DFT results

Compound; Space group; Theory; ⟨d⟩ from the Y site to its 6 NNs [Å]
Ti2HfYN4; P2/m; r2SCAN meta-GGA; 2.330